RbZrBr₃ in P6₃/mmc | DFT (LDA) | unit cell volume (10 atoms) 285.8 Å³ | volume per atom 28.58 Å³
CoNiCuIn in Pmmm | r²SCAN+rVV10 | unit cell volume (4 atoms) 52.55 Å³
V2GaN in P63/mmc | DFT-PBEsol | unit-cell volume 90.93 Å³ | number of formula units Z 2 | volume per atom 11.37 Å³
Pt₆AgIn in P4/mmm | DFT (r2SCAN) | volume of the unit cell (Z = 1) 127.7 Å³
YAs₃Te₆ in P2₁/m | r²SCAN+rVV10 | conventional cell volume (20 atoms) 600.6 Å³
Rb6Li2Ag4BiSb3 in Cm | MACE-MPA-0 (machine-learned potential) (remark: doubtful: it relaxed to a cell whose proportions differ from the given one's by over 8%) | volume of the conventional unit cell 1156 Å³ | number of formula units Z 2 | volume per atom 36.12 Å³
yttrium oxyselenide (Y₂O₂Se) in I4/mmm | MACE-MPA-0 (machine-learned potential) | unit cell volume 179.3 Å³ | number of formula units Z 2
Mg2Hg3Zn2S7 in R3m | DFT (r2SCAN) | volume of the unit cell (hexagonal axes, 42 atoms) 972.0 Å³
Nb4VC2N3 in P-6m2 | PET-OMat-S (machine-learned potential) | cell volume V 108.7 Å³ | number of atoms in the cell 10
Ba3Ta2Se9 in P21/c | HSE06+D3 | unit cell volume 1504 Å³ | number of formula units Z 4 | volume per atom 26.86 Å³
MgSc4Al5 in P4/mmm | PET-MAD-S 1.6 (machine-learned potential) | unit cell volume 192.8 Å³ | number of formula units Z 1
Ge7Si3 in Imm2 | DFT-PBEsol | conventional cell volume 440.5 Å³ | number of formula units Z 2
KRbSnI6 in Pc | DFT-PBEsol | volume of the conventional unit cell 735.9 Å³ | number of formula units Z 2
L12 YPt₃ in Pm3̄m | r²SCAN+rVV10 | cell volume 68.25 Å³ | number of formula units Z 1
MgZnGe₂As₄ in I4̄ | r²SCAN+SOC | unit cell volume 377.8 Å³ | number of atoms in the cell 16 | volume per atom 23.61 Å³
SrZrN₂ in R3̄m | DFT (r2SCAN) | unit cell volume (hexagonal axes, Z = 3) 175.0 Å³ | volume per atom 14.58 Å³